## film of hexagonal rhenium(0001) on monoclinic Cu6Sn5(100)
r2SCAN+rVV10 results
work of separation: 2.95 J/m²
shortest distance across: 2.54 Å
contact potential: 0.56 eV

## P213 RhSi(100) on P-6m2 MoP(10-10)
r2SCAN+rVV10 results
work of separation: 2.38 J/m²
shortest distance across: 2.24 Å
contact potential: -0.81 eV

## film of tetragonal iridium oxide (110) on orthorhombic dicobalt silicide (100)
r2SCAN+rVV10 results
work of separation: 3.56 J/m²
shortest distance across: 1.82 Å
contact potential: 2.02 eV

## film of cubic aluminum phosphide (110) on tetragonal lead titanate (100)
r2SCAN+rVV10 results
work of separation: 1.25 J/m²
shortest distance across: 1.80 Å
interface dipole: 1.38 eV

## film of cubic lithium oxide (111) on rhombohedral manganese titanate (0001)
r2SCAN+rVV10 results
work of separation: 1.20 J/m²
shortest distance across: 1.87 Å
interface dipole: -1.23 eV

## film of cubic sodium chloride (110) on tetragonal silver gallium telluride (101)
r2SCAN+rVV10 results
work of separation: 0.196 J/m²
shortest distance across: 2.81 Å
interface dipole: -0.397 eV

## film of tetragonal barium hydride bromide (001) on cubic boron phosphide (100)
r2SCAN+rVV10 results
work of separation: 0.33 J/m²
shortest distance across: 3.48 Å
interface dipole: 0.25 eV

## film of tetragonal zinc fluoride (100) on tetragonal silver indium telluride (110)
r2SCAN+rVV10 results
work of separation: 0.473 J/m²
shortest distance across: 2.21 Å
interface dipole: 0.718 eV

## film of orthorhombic AuSn4(010) on hexagonal niobium diboride (11-20)
r2SCAN+rVV10 results
work of separation: 1.83 J/m²
shortest distance across: 2.22 Å
contact potential: -0.55 eV

## film of trigonal neodymium oxyselenide (0001) on monoclinic zinc metasilicate (110)
r2SCAN+rVV10 results
work of separation: 1.31 J/m²
shortest distance across: 1.91 Å
interface dipole: -1.92 eV

## In(101) on Mo2C(101) (ζ-Fe2N structure)
r2SCAN+rVV10 results
work of separation: 2.44 J/m²
work of adhesion (at most twice the metal's surface energy): 1.03 J/m²
contact angle: 0 degrees
spacing: 1.86 Å

## Fm-3m Ir(110) on P6/mmm YSi2(10-10), fit 2
r2SCAN+rVV10 results
work of separation: 4.98 J/m²
shortest distance across: 2.33 Å
contact potential: 0.461 eV

## I41md TaP(101) on Pmc21 ScAlN2(100) [wurtzite (11-20)], fit 2
r2SCAN+rVV10 results
remark: this method failed a lab check: work of separation
work of separation: 2.58 J/m²

## film of cubic gallium phosphide (110) on tetragonal Ca4P2O(001)
r2SCAN+rVV10 results
work of separation: 0.71 J/m²
shortest distance across: 2.22 Å
interface dipole: 1.91 eV

## film of tetragonal indium(101) on hexagonal Ta3AlC2(0001)
r2SCAN+rVV10 results
work of separation: 3.35 J/m²
shortest distance across: 2.94 Å
contact potential: -1.12 eV

## CuZn(110)/tungsten dioxide (100)
r2SCAN+rVV10 results
work of separation: 1.39 J/m²
work of adhesion (at most twice the metal's surface energy): 1.39 J/m²
contact angle: 98 degrees
spacing: 1.87 Å